DFT results

1. ZnHgTe₂ (space group R3m), temperature: 300 K: r²SCAN+rVV10 frequency below which heat is carried (50%) 39 cm-1, frequency below which heat is carried (90%) 81 cm-1
2. MgBeO2 (space group Pna21), at 300 K: r2SCAN frequency below which heat is carried (50%) 110 cm-1, frequency below which heat is carried (90%) 319 cm-1
3. Sc4N2Se3 (space group C2/m), at 300 K: r2SCAN frequency below which heat is carried (50%) 81 cm-1, frequency below which heat is carried (90%) 238 cm-1
4. AuCsS (space group Cmcm), temperature: 300 K: r²SCAN+rVV10 frequency below which heat is carried (50%) 27 cm-1, frequency below which heat is carried (90%) 63 cm-1
5. In₂S₃ (indium sulfide) (space group Cmc2₁), temperature: 600 K: r²SCAN+rVV10 frequency below which heat is carried (50%) 34 cm-1, frequency below which heat is carried (90%) 91 cm-1
6. Al₂SeS₂ (space group I4₁md), temperature: 300 K: r²SCAN+rVV10 frequency below which heat is carried (50%) 35 cm-1, frequency below which heat is carried (90%) 204 cm-1
7. WHoB₄ (space group Pbam), temperature: 600 K: r2SCAN frequency below which heat is carried (50%) 86 cm-1, frequency below which heat is carried (90%) 158 cm-1
8. CoSiF₆ (cobalt hexafluorosilicate) (space group R-3), temperature: 600 K: r²SCAN+U frequency below which heat is carried (50%) 64 cm-1, frequency below which heat is carried (90%) 280 cm-1
9. A-type europium(III) oxide, temperature: 300 K: r2SCAN frequency below which heat is carried (50%) 63 cm-1, frequency below which heat is carried (90%) 197 cm-1
10. CuTb₂KS₄ (space group Cmcm), temperature: 300 K: r2SCAN frequency below which heat is carried (50%) 46 cm-1, frequency below which heat is carried (90%) 92 cm-1
11. NaSr4B3N6 (space group Im-3m), at 300 K: r2SCAN frequency below which heat is carried (50%) 69 cm-1, frequency below which heat is carried (90%) 159 cm-1
12. Ta₂Li₁₆ON₈ (space group R-3), temperature: 300 K: r2SCAN frequency below which heat is carried (50%) 65 cm-1, frequency below which heat is carried (90%) 132 cm-1